Calculated properties

compound, space group, system, theory, Sommerfeld constant [mJ/(mol K²)]
PtNiAl2, Fm-3m, -, PBEsol+DMFT, 3.824
Pt2PdNi6, P42/mnm, "(100) surface, 3.8 Å film", PBEsol+DMFT, 230.58